{"formula": "Pt2MnAl", "sg": "I4/mmm, tetragonal", "xc": "r2SCAN", "resistivity × MFP, worst axis [×10⁻¹⁶ Ω m²]": 46.5}
{"formula": "3R-WS2", "xc": "HSE06+D3(BJ)", "calculated band-gap energy [eV]": 1.57, "observed": "optical gap 2.07 eV (3R)"}